Crystal  Symmetry  Theory  Result
Hf3CoC  #63  r²SCAN  heat of formation -0.6 eV atom⁻¹
R-3m CaGa2As2(20-25) on Fd-3m Ge(111)  -  r2SCAN+rVV10 with HSE06 band edges  VBM of the film relative to the substrate 0.536 eV; CBM of the film relative to the substrate 0.268 eV
ScMnCu4Al2  P4/mmm  r²SCAN  calculated bandgap 0.0 eV
Tb2O2S  #164  HISS  volume per atom 17 Å³ per atom
BaMgAg2Ga  #44  r²SCAN  free-carrier plasma energy without interband screening 4.39 eV; minimum unscreened plasma energy over polarizations 3.32 eV; lowest plasmon energy 8.77 eV; plasmonic FOM (−Re ε/Im ε) at 633 nm 0.88; total solar absorptance of an opaque surface 33 %; daylight transmission at 10 nm thickness 35 %
Ca2Ag3Zn2  #12  r²SCAN  mean Bader effective charge QB of Ca 1.37 e; mean Bader effective charge QB of Ag -0.70 e; mean Bader effective charge QB of Zn -0.32 e
Sr2Ag2TeSF2  #99  r²SCAN  ∂Eg/∂p 50.9 meV/GPa; calculated change in band gap per unit volumetric strain -2.91 eV; calculated slope of the minimum direct gap vs. ln(V/V0) -2.91 eV; bulk modulus B 57.2 GPa
Ba4Pd2Ag  Cm  r²SCAN  Ba 5d PDOS at EF (states/eV/Ba atom) 0.56; Pd 4d PDOS at EF (states/eV/Pd atom) 0.061; Ag 4d PDOS at EF (states/eV/Ag atom) 0.014